Calculated properties

Crystal, Space group, Case, Theory, Result
BaAgCrTe3(001), "P21/m, monoclinic", 9.5 Å thick, DFT (r2SCAN), maximum spin magnetic moment on a single atom 3.493 μB
MnMoIr6, "P-3m1, trigonal", "(2,2) superlattice", PET-OMat-S (machine-learned potential), bulk modulus 261 GPa
PbSnSe2, "R3m, rhombohedral", -, DFT (r2SCAN), computed lowest direct bandgap 1.219 eV
Hf2PtS6, P-3m1, -, rVV10, lowest optical phonon frequency at Γ (imaginary shown as negative) 21.90 cm-1